Simulation summary

Re2SSe2Te (P3m1)
functional: rev-vdW-DF2
volume of the unit cell: 123.8 Å³
number of formula units Z: 1

MgZnO2 (Pmn21)
functional: rigid-ion Morse (force field)
volume of the unit cell (8 atoms): 94.76 Å³

Ni3PtAg5 (Imm2)
functional: r²SCAN
volume of the unit cell: 268.7 Å³
number of atoms in the cell: 18
volume per atom: 14.93 Å³

ScBiO2Se (Cmcm)
functional: SevenNet-0 (machine-learned potential)
volume of the unit cell: 343.6 Å³
number of formula units Z: 4

W3MoS12 (P4mm)
functional: PET-MAD-S 1.6 (machine-learned potential)
volume of the unit cell: 451.2 Å³
number of atoms in the cell: 16

bcc Ta
functional: PET-OMat-S (machine-learned potential)
volume of the unit cell: 36.50 Å³
number of atoms in the cell: 2

Zn3MnS4 (Pmn21)
functional: r²SCAN
volume of the unit cell (Z = 2): 334.4 Å³
volume per atom: 20.90 Å³

HfIn3N4 (Pm-3m)
functional: HSE
volume of the unit cell (8 atoms): 101.3 Å³

ordered CdS0.25Se0.5Te0.25 (P-4m2)
functional: r²SCAN
volume of the unit cell: 235.8 Å³
number of atoms in the cell: 8

Mg2RuH6 (Fm-3m)
functional: HSE
volume of the unit cell (Z = 4): 284.5 Å³

TiCoNiAl (Pmmm)
functional: r²SCAN
volume of the unit cell: 49.17 Å³
number of atoms in the cell: 4

CaMgF4 (Cmmm)
functional: PET-MAD-S 1.6 (machine-learned potential)
volume of the unit cell (12 atoms): 159.7 Å³
volume per atom: 13.31 Å³

BHS (P213)
functional: r²SCAN
volume of the unit cell: 131.8 Å³
number of formula units Z: 4

BaSr2CaSeS3 (Pm)
functional: r²SCAN
volume of the unit cell: 230.3 Å³
number of formula units Z: 1

ilmenite-type NiTiO3
functional: r²SCAN
volume of the unit cell (hexagonal axes): 300.1 Å³
number of atoms in the cell: 30

MoCoNi (Imm2)
functional: r²SCAN
volume of the unit cell: 72.72 Å³
number of atoms in the cell: 6
volume per atom: 12.12 Å³

GeNi2O4 (I-42m)
functional: GGA-PBE
volume of the unit cell: 184.3 Å³
number of formula units Z: 2

RbPbRhF6 (F-43m)
functional: HSE
volume of the unit cell: 549.1 Å³
number of atoms in the cell: 36

Hf3Zn2 (P4/mmm)
functional: GGA-PBEsol
volume of the unit cell: 182.0 Å³
number of formula units Z: 2

Sr4GeSI2 (P2/m)
functional: HSE
volume of the unit cell: 286.7 Å³
number of formula units Z: 1
volume per atom: 35.83 Å³

Ca2Au7Al3 (P2/m)
functional: r²SCAN
volume of the unit cell (Z = 1): 234.5 Å³

AlSb (F-43m)
functional: PET-OMat-S (machine-learned potential)
volume of the unit cell (8 atoms): 241.8 Å³

Sc2V3O8 (P-1)
functional: r2SCAN+U
volume of the unit cell: 142.0 Å³
number of formula units Z: 1
volume per atom: 10.92 Å³

Ba2AgC (R-3m)
functional: r²SCAN
volume of the unit cell (hexagonal axes): 942.2 Å³
number of formula units Z: 6
volume per atom: 39.26 Å³